Calculated properties

| crystal | space group | theory | result |
|---|---|---|---|
| HfB2O5 | P21/c | vdW-DF2 | unit cell volume (Z = 4) 287.7 Å³ |
| monoclinic Hf$_{2}$CoNi | P2$_{1}$/m | r2SCAN meta-GGA | unit cell volume (Z = 2) 125.1 Å³ |